First-principles data

| Crystal | Symmetry | Method | Result | observed |
|---|---|---|---|---|
| Cl8 Na2 Sc3 | Cm, monoclinic | DFT-r2SCAN | ΔE_hull 30 meV atom⁻¹; cohesion energy 4.05 eV/atom; density 2.46 g cm⁻³ | - |
| Fr4 Sb2 Se5 | Cm, monoclinic | r2SCAN+rVV10 | ΔE_hull 33 meV atom⁻¹; density 5.20 g cm⁻³; formation energy per atom including spin-orbit coupling -0.964 eV/atom | - |
| Br3 Ce1 I1 | C2/m, monoclinic | r2SCAN+rVV10 | ΔE_hull 123 meV atom⁻¹; cohesion energy 3.67 eV/atom; density 4.64 g cm⁻³; formation energy per atom including spin-orbit coupling -1.630 eV/atom | - |
| Cl9 Cs3 Np2 | R-3c, rhombohedral | r2SCAN+U | ΔE_hull 29 meV atom⁻¹; density 4.12 g cm⁻³ | - |
| zinc-blende BePo | - | DFT-r2SCAN | ΔE_hull 0.0 meV atom⁻¹; cohesion energy 3.11 eV/atom; density 7.16 g cm⁻³; formation energy per atom including spin-orbit coupling 0.000 eV/atom | density = 7.3 g/cm³ (sphalerite) |
| Li4 Mn1 Ni3 O16 P4 | Pm, monoclinic | r2SCAN+U | ΔE_hull 4 meV atom⁻¹; density 3.77 g cm⁻³ | - |
| Bi6 Mg1 Nb3 O18 | P1, triclinic | DFT-r2SCAN | ΔE_hull 24 meV atom⁻¹; cohesion energy 5.09 eV/atom; density 7.90 g cm⁻³; formation energy per atom including spin-orbit coupling -1.921 eV/atom | - |
| F6 Mg1 Ni1 Pd1 | P42nm, tetragonal | r2SCAN+U | ΔE_hull 20 meV atom⁻¹; density 4.66 g cm⁻³ | - |
| RbNa2SbBr6 | R3 | r2SCAN+rVV10 | ΔE_hull 45 meV atom⁻¹; cohesion energy 2.84 eV/atom; density 3.68 g cm⁻³; formation energy per atom including spin-orbit coupling -1.359 eV/atom | - |
| Ni5 O6 | C2/m, monoclinic | r2SCAN+U | ΔE_hull 55 meV atom⁻¹; density 6.12 g cm⁻³ | - |
| CaMnO2 | Pmmn | r2SCAN+U | ΔE_hull 19 meV atom⁻¹; density 4.29 g cm⁻³ | - |
| SrScPuO6 | P-31c | DFT-r2SCAN | ΔE_hull 55 meV atom⁻¹; cohesion energy 5.93 eV/atom; density 5.73 g cm⁻³; formation energy per atom including spin-orbit coupling -3.105 eV/atom | - |